Simulation summary

Calculations on copper(I) cyanide (#183) with optB88-vdW yield a unit cell volume (Z = 1) of 45.18 Å³.

With MACE-MPA-0 (machine-learned potential), we obtain for LiAgWO₄ (lithium silver tungsten oxide) (#82) a unit cell volume (14 atoms) of 240.5 Å³.

Calculations on Ta₂Se₅ (tantalum selenide) (#65) with r²SCAN yield a volume of the unit cell (Z = 2) of 396.9 Å³.

Calculations on intermetallic SrMgPd₂Ga (#119) with GGA-PBEsol yield a volume of the unit cell (Z = 2) of 204.2 Å³.

With DFT-LDA, we obtain for CaNi3 (R-3m) a unit-cell volume (hexagonal axes) of 478.8 Å³, a number of formula units Z of 9 and a volume per atom of 13.30 Å³.

Calculations on intermetallic Mo₂W₇ (#164) with GGA-PBEsol yield a unit-cell volume of 140.4 Å³, a number of atoms in the cell of 9 and a volume per atom of 15.60 Å³.

With r²SCAN+rVV10, we obtain for Os₂TlO₂Br₄ (#65) a unit cell volume of 416.9 Å³ and a number of formula units Z of 2.

With GGA-PBEsol, we obtain for intermetallic BaCa₂Zn₁₁ (#71) a unit cell volume of 515.1 Å³ and a number of atoms in the cell of 28.

With MACE-MPA-0 (machine-learned potential), we obtain for intermetallic HfAuAg (#107) a unit cell volume of 111.6 Å³ and a number of formula units Z of 2.

Calculations on ScTi₃N₄ (scandium titanium nitride) (#65) with r²SCAN yield a cell volume of 157.8 Å³ and a number of atoms in the cell of 16.

With r²SCAN, we obtain for intermetallic CaLaNi₄ (#216) a conventional cell volume of 374.4 Å³ and a number of formula units Z of 4.

Calculations on RbLi₂As (rubidium lithium arsenide) (#166) with DFT-LDA yield a volume of the unit cell (hexagonal axes) of 284.0 Å³, a number of atoms in the cell of 12 and a volume per atom of 23.67 Å³.